First-principles data

Compound & Space group & Theory & Volume per atom [Å^3/atom] \\
\hline
monoclinic Cl2 O1 Se1 & P2_1/m & rev-vdW-DF2 & 23.9 \\